double perovskite Sr2AlTaO6 (space group Fm-3m) by HSE06 => calculated band gap 4.80 eV
SnGe (space group R-3m), under biaxial strain of -1% in the (0001) plane by GAM => calculated band gap 0.00 eV